{"compound": "Ni₄PdSe₈", "space_group": "C2/m, No. 12", "method": "r2SCAN", "hull distance [meV/atom]": 26, "cohesive energy [eV/atom]": 3.62, "DOS at EF [per eV per atom]": 0.51, "bare linear specific-heat coefficient γb [mJ/(mol K²)]": 15.5, "crystal density [g/cc]": 6.59}
{"compound": "CaRhPtSi₂", "space_group": "I4̄m2, No. 119", "method": "r2SCAN", "hull distance [meV/atom]": 28, "cohesive energy [eV/atom]": 5.52, "DOS at EF [per eV per atom]": 0.47, "bare linear specific-heat coefficient γb [mJ/(mol K²)]": 5.50, "crystal density [g/cc]": 7.79, "ΔHf (incl. SOC) [eV/atom]": -1.005}
{"compound": "glassy Hf₀.₇Si₀.₃O₀.₈N₀.₈", "method": "r2SCAN+rVV10", "remark": "a learned potential made the glass", "lattice vibrational entropy at 300 K [k_B per atom]": 2.19, "zero-point energy (ZPE) [meV/atom]": 79.6}
{"compound": "YbCmSe₃", "space_group": "Cmcm, No. 63", "method": "r2SCAN+rVV10", "cohesive energy [eV/atom]": 4.87, "DOS at EF [per eV per atom]": 0.62, "bare linear specific-heat coefficient γb [×10⁻⁴ k_B/K per atom]": 1.76, "crystal density [g/cc]": 8.51, "total magnetic moment [μB per formula unit]": 6.14, "ΔHf (incl. SOC) [eV/atom]": -1.976}
{"compound": "CaY2Au6", "space_group": "P6/mmm", "method": "r2SCAN", "hull distance [meV/atom]": 79, "cohesive energy [eV/atom]": 4.22, "DOS at EF [per eV per atom]": 0.55, "bare linear specific-heat coefficient γb [mJ/(mol K²)]": 11.61, "crystal density [g/cc]": 11.78, "ΔHf (incl. SOC) [eV/atom]": -0.804}
{"compound": "Sr4AgAu", "space_group": "P4/mmm", "method": "r2SCAN", "hull distance [meV/atom]": 84, "cohesive energy [eV/atom]": 2.56, "DOS at EF [per eV per atom]": 0.82, "bare linear specific-heat coefficient γb [mJ/(mol K²)]": 11.52, "crystal density [g/cc]": 4.73, "ΔHf (incl. SOC) [eV/atom]": -0.322}
{"compound": "W₃Rh₅", "space_group": "Amm2, No. 38", "method": "r2SCAN", "hull distance [meV/atom]": 55, "cohesive energy [eV/atom]": 6.58, "DOS at EF [per eV per atom]": 0.80, "bare linear specific-heat coefficient γb [mJ/(mol K²)]": 15.04, "crystal density [g/cc]": 15.42, "ΔHf (incl. SOC) [eV/atom]": -0.182}
{"compound": "La₂PdS₃", "space_group": "C2/c, No. 15", "method": "r2SCAN+rVV10", "molar heat capacity at constant volume at 50 K [J/(mol K)]": 51.0, "molar heat capacity at constant volume at 100 K [J/(mol K)]": 94.8, "molar heat capacity at constant volume at 200 K [J/(mol K)]": 129.6, "molar heat capacity at constant volume at 298 K [J/(mol K)]": 139.8, "molar heat capacity at constant volume at 600 K [J/(mol K)]": 147.0, "molar heat capacity at constant volume at 1000 K [J/(mol K)]": 148.8}
{"compound": "CeAu2Al2", "space_group": "P4/nmm", "method": "r2SCAN", "vib. entropy (50 K) [J/(mol K)]": 32.0, "vib. entropy (100 K) [J/(mol K)]": 78.0, "vib. entropy (200 K) [J/(mol K)]": 146.0, "vib. entropy (298 K) [J/(mol K)]": 191.5, "vib. entropy (600 K) [J/(mol K)]": 275.5, "vib. entropy (1000 K) [J/(mol K)]": 339.0}
{"compound": "NaMnP", "space_group": "P4/nmm, No. 129", "method": "r2SCAN", "vib. entropy (50 K) [J/(mol K)]": 5.7, "vib. entropy (100 K) [J/(mol K)]": 24.6, "vib. entropy (200 K) [J/(mol K)]": 61.8, "vib. entropy (298 K) [J/(mol K)]": 88.2, "vib. entropy (600 K) [J/(mol K)]": 138.3, "vib. entropy (1000 K) [J/(mol K)]": 176.1}
{"compound": "ZrTiGe2Si2", "space_group": "C2/m", "method": "PBEsol+DMFT", "γel [mJ/(mol K²)]": 8.766}
{"compound": "bulk AuPb₃", "method": "r2SCAN", "reaction volume change ΔV/V0 (elements → compound) [%]": -0.934, "ΔfH [kJ/mol]": -24.24, "E_hull (compound itself excluded from the hull) [kJ/mol]": -0.60, "modulus of elasticity in tension [GPa]": 31.9, "bulk modulus (K) [GPa]": 53, "elastic shear modulus [GPa]": 11}